Computed values

r²SCAN+rVV10 run on rhombohedral graphite (carbon) [R3̄m], dilute substitutional nitrogen finished: enthalpy of solution from the pure element = 0.86 eV, ΔH_soln (at solute saturation) = 0.86 eV, volume difference relative to the pure host = -1.8 Å³ per solute atom, binding energy Eb of the most strongly bound adjacent solute–vacancy pair = 3.04 eV
DFT (r2SCAN) run on BaLa₄Au₅ [P4/mmm] finished: average QTAIM atomic volume of Ba = 27.6 Å³, average QTAIM atomic volume of La = 22.6 Å³, average QTAIM atomic volume of Au = 32.0 Å³
hybrid DFT (HSE06) run on potassium triniobate [Cmmm] finished: calculated minimum direct energy gap = 3.14 eV
r²SCAN+rVV10 run on KAtBr₄ [I4/mcm] finished: conduction-band effective mass = 0.64 m_e
r²SCAN+rVV10 run on KNa₂Sn₂Cl₇ [Imm2] finished: cell volume per atom = 29 Å3/atom
HSE06 + spin-orbit coupling run on ordered In₀.₅Al₀.₅F₂ [C2/c], electron carriers finished: thermopower S with 1e+18 carriers/cm³ at 600 K = -678 uV/K, thermopower S with 1e+19 carriers/cm³ at 600 K = -479 uV/K, thermopower S with 1e+20 carriers/cm³ at 600 K = -281 uV/K, thermopower S with 1e+21 carriers/cm³ at 600 K = -95 uV/K
hybrid DFT (HSE06) run on HfSiNO glass (atomic ratio Hf:Si:N:O = 18.2:18.2:18.2:45.5), tin atom occupying a silicon site, average over sites (remark: this method failed its lab check in oxides; a learned potential made the glass; the carrier often lies away from the defect) finished: (+/0) thermodynamic transition level above the valence band edge = 0.72 eV, (+/0) thermodynamic transition level below the conduction band edge = 3.66 eV
r²SCAN+U run on Cr₂(PO₄)(P₂O₇) [C2/c] finished: magnetic Curie temperature = 124 K, magnetic transition temperature from mean-field theory (MFT) = 371 K, θCW = 371 K, bandwidth of spin-wave excitations = 159 meV, spin stiffness D = 101 meV Å², exchange stiffness A = 1.1 pJ/m